Calculated properties

Mo(110) on SrF2(110) (fluorite structure) | r2SCAN+rVV10 with HSE06 band edges | electron injection barrier: 2.91 eV
Sc4Os7Ge6 in No. 229, neutral vacancy on the Sc sublattice, 34-atom cell, from the pure elements | PET-OMAD-S (machine-learned potential) | defect formation enthalpy ΔHf: 4.24 eV
ZrGe in No. 63 | DFT (LDA) | average volume per atom: 17.9 A^3/atom
amorphous Si74Al26 oxide | r2SCAN+rVV10 (remark: a learned potential made the glass; the cells have voids) | Cahill-Watson-Pohl minimum thermal conductivity at T = 300 K: 1.1 W/m-K | high-temperature k_min from the Cahill model: 1.3 W/m-K | P-wave velocity VP: 6.04 km s⁻¹ | shear wave velocity: 3.63 km s⁻¹
SrPdAuGa2 in No. 129 | DFT (r2SCAN) | formation energy from the elements: -0.71 eV per atom
SrBi2O6 in No. 162, Li atom occupying a Sr lattice site, in equilibrium with the phases into which the crystal would decompose | r2SCAN with HSE06 band edges | E_form (EF at midgap): 2.69 eV
LaScZn4 in No. 216, Zr atom occupying a Sc lattice site, 1 in 4 | TM | density of states within about 0.4 eV of the Fermi energy: 0.700 states/eV per atom
Cu3In in No. 139 | DFT (r2SCAN) | Cu 3d PDOS at EF (states/eV/Cu atom): 0.082 | In 5s PDOS at EF (states/eV/In atom): 0.079 | In 5p PDOS at EF (states/eV/In atom): 0.44